First-principles data

[r²SCAN+rVV10] a-As₅Ge₂₆Sb₁₃Se₅₆ (remark: a learned potential made the glass; this method failed its lab check; its conductivities tend to be low): κ_AF at 300 K = 0.157 W/m-K, thermal diffusivity κ/(ρc) at 300 K = 0.117 mm²/s
[r²SCAN+rVV10] a-As₂₈Ge₂₁Se₂₂Te₂₉ (remark: a learned potential made the glass; this method failed its lab check; its conductivities tend to be low): κ_AF at 300 K = 0.138 W/m-K, thermal diffusivity κ/(ρc) at 300 K = 0.107 mm²/s
[r²SCAN+rVV10] an amorphous solid of 53.5% N, 46.5% Si by atoms, at 2.68 g/cm³ (remark: a learned potential made the glass; this method failed its lab check; its conductivities tend to be low): κ_AF at 300 K = 1.23 W/m-K, thermal diffusivity κ/(ρc) at 300 K = 0.647 mm²/s
[r²SCAN+rVV10] a-In₀.₇Sn₀.₃O₁.₆₅ (remark: a learned potential made the glass; this method failed its lab check; its conductivities tend to be low): κ_AF at 300 K = 0.749 W/m-K, thermal diffusivity κ/(ρc) at 300 K = 0.307 mm²/s
[r²SCAN+rVV10] a-SiAlBaOxNy (Si:Al:Ba = 65:23:12, O:N = 81:19) (remark: a learned potential made the glass; this method failed its lab check; its conductivities tend to be low): κ_AF at 300 K = 0.886 W/m-K, thermal diffusivity κ/(ρc) at 300 K = 0.471 mm²/s
[r²SCAN+rVV10] a-Ge₃₉S₈Se₅₃ (remark: a learned potential made the glass; this method failed its lab check; its conductivities tend to be low): κ_AF at 300 K = 0.172 W/m-K, thermal diffusivity κ/(ρc) at 300 K = 0.125 mm²/s
[r²SCAN+rVV10] a-Zn₀.₇₅Sn₀.₂₅O₁.₂₅ (remark: a learned potential made the glass; this method failed its lab check; its conductivities tend to be low): κ_AF at 300 K = 0.776 W/m-K, thermal diffusivity κ/(ρc) at 300 K = 0.292 mm²/s
[r²SCAN+rVV10] a-Ti₀.₃₇Hf₀.₃₂Al₀.₃₁O₁.₈₄₅ (remark: a learned potential made the glass; this method failed its lab check; its conductivities tend to be low): κ_AF at 300 K = 0.970 W/m-K, thermal diffusivity κ/(ρc) at 300 K = 0.379 mm²/s